Calculated properties

PtNiCu2 (#12)
functional: PET-OMat-S (machine-learned potential)
unit cell volume (8 atoms): 100.6 Å³
volume per atom: 12.57 Å³

AuPd2AgSn2 (#156)
functional: r2SCAN
unit cell volume: 108.2 Å³
number of atoms in the cell: 6

Cu2ZrAs2 (P-3m1)
functional: HSE12
unit cell volume (Z = 1): 86.16 Å³

CaReO3 (#62)
functional: HSE06
unit cell volume (Z = 4): 233.8 Å³

ScInN2 (#115)
functional: WC
unit cell volume: 59.12 Å³
number of formula units Z: 1
volume per atom: 14.78 Å³

ThAsTe (#129)
functional: r2SCAN
unit cell volume: 166.2 Å³
number of atoms in the cell: 6

Sn3Ti3CoSeS (#174)
functional: SG4
unit cell volume (Z = 1): 161.9 Å³

Mg2InAlO5 (#63)
functional: r2SCAN
unit cell volume: 351.4 Å³
number of formula units Z: 4

RuRhAu2 (#22)
functional: OFR2
unit cell volume: 243.1 Å³
number of atoms in the cell: 16

ordered PbGe0.5Si0.5 (#160)
functional: PBEsol
unit cell volume (hexagonal axes): 365.1 Å³
number of atoms in the cell: 12

Y3BiO6 (#148)
functional: HSEsol
unit cell volume (hexagonal axes): 906.6 Å³
number of formula units Z: 6

ordered LaInO2I1.5Br0.5 (#107)
functional: HSE06+D3
unit cell volume: 581.6 Å³
number of atoms in the cell: 24

Zr3MoSe2Te6 (P2/m)
functional: r²SCAN+rVV10
unit cell volume: 339.8 Å³
number of atoms in the cell: 12
volume per atom: 28.31 Å³

ZnIn2O4 (Cmcm)
functional: r2SCAN
unit cell volume: 329.0 Å³
number of atoms in the cell: 28

NdTlS2 (R-3m)
functional: PET-OMat-S (machine-learned potential)
unit cell volume (hexagonal axes, Z = 3): 341.3 Å³
volume per atom: 28.44 Å³

pyrite-type platinum diantimonide
functional: PET-OMat-S (machine-learned potential)
unit cell volume: 280.9 Å³
number of atoms in the cell: 12

MgAgGaSe3 (#8)
functional: PBEsol
unit cell volume: 299.7 Å³
number of atoms in the cell: 12

ScAg4 (I4/m)
functional: LDA
unit cell volume (10 atoms): 165.2 Å³

Hf2MnIr (#225)
functional: r2SCAN
unit cell volume: 263.5 Å³
number of formula units Z: 4

tausonite (strontium titanium trioxide)
functional: PW91
unit cell volume (Z = 1): 61.07 Å³

NbMn6Ga2Ge4 (#191)
functional: r2SCAN
unit cell volume: 183.6 Å³
number of formula units Z: 1
volume per atom: 14.12 Å³

AsSeBr (#186)
functional: r²SCAN+D3(BJ)
unit cell volume (6 atoms): 154.3 Å³

BaMgVF6 (#60)
functional: r²SCAN+U
unit cell volume (72 atoms): 974.2 Å³

KCd4Sb3 (#166)
functional: r²SCAN+rVV10
unit cell volume (hexagonal axes, 24 atoms): 730.6 Å³

Cs2Au2NpTe4 (#12)
functional: r²SCAN+rVV10
unit cell volume (18 atoms): 660.1 Å³
volume per atom: 36.67 Å³

1T-titanium(IV) selenide (#164)
functional: r²SCAN+D3(BJ)
unit cell volume: 65.30 Å³
number of formula units Z: 1

V6Ge5 (#72)
functional: r2SCAN
unit cell volume: 629.6 Å³
number of atoms in the cell: 44

MgCd2ZnTe4 (#160)
functional: LDA
unit cell volume (hexagonal axes): 763.7 Å³
number of formula units Z: 3

Ni6B2As (#71)
functional: r2SCAN
unit cell volume: 349.9 Å³
number of formula units Z: 4

MnFePd6 (P4/mmm)
functional: PET-OMat-S (machine-learned potential)
unit cell volume (Z = 1): 119.0 Å³

Al4Si4AsP3 (#8)
functional: r²SCAN+D3(BJ)
unit cell volume: 495.5 Å³
number of formula units Z: 2

niobium(III) nitride (NbN) (#225)
functional: r2SCAN
unit cell volume: 85.81 Å³
number of formula units Z: 4